DFT results

[Boltzmann equation in r²SCAN+U] rhombohedral CaGaTiP₃O₁₂ (R3c), temperature: 300: average lattice thermal conductivity at 300 K (r2SCAN+U) = 1.81 W/m·K, smallest principal value of the lattice thermal conductivity tensor at 300 K from the Boltzmann transport equation with r²SCAN+U = 1.70 W/m·K, lattice thermal conductivity anisotropy κ_max/κ_min at 300 K (r2SCAN+U, BTE) = 1.10, mean fractional linewidth ⟨Γ/ω⟩ at T = 300 K from the r2SCAN+U phonon Boltzmann equation = 4.57 %, κC/(κP + κC) at T = 300 K (r2SCAN+U phonon BTE) = 44.49 %